First-principles data

## rhombohedral CsBe2SbBr8 (space group R-3, #148)
r2SCAN+rVV10 results
hole effective mass in the ab plane: 3.5 mₑ
hole effective mass along c: 2.4 mₑ

## BaCa2P2 (space group P-3m1)
r2SCAN+rVV10 results
hole effective mass in the ab plane: 1.7 mₑ
hole effective mass along c: 3.0 mₑ

## orthorhombic C6H5AgN2O2S (space group P2_12_12_1, #19)
r2SCAN+rVV10 results
hole effective mass along the b axis: 11 mₑ
hole effective mass along c: 25 mₑ
m*h,a: 34 mₑ

## monoclinic ScPuCl5 (space group C2/c, #15)
r2SCAN+rVV10 results
mh* along [101]: 2.1 mₑ
hole effective mass along the b axis: 42 mₑ

## tetragonal RbPaO2S (space group P4mm, #99)
r²SCAN results
hole effective mass in the ab plane: 1.2 mₑ
hole effective mass along c: 1.2 mₑ

## monoclinic Ag2GeO2F2 (space group C2/m, #12)
r²SCAN results
mh at 8° to [100]: 2.0 mₑ
hole mass 8° off the ab-plane normal: 6.9 mₑ
hole effective mass along the b axis: 19 mₑ

## monoclinic Rb3La2AcSe6 (space group C2/m, #12)
r2SCAN+rVV10 results
hole effective mass along the b axis: 0.96 mₑ
m*h,a: 0.97 mₑ
hole effective mass mh* normal to the (001) plane: 3.5 mₑ

## Rb2KLaCl6 (space group P21/c)
r2SCAN+rVV10 results
hole mass 2° off the ab-plane normal: 7.7 mₑ
hole effective mass along the b axis: 23 mₑ
mh at 2° to [100]: 38 mₑ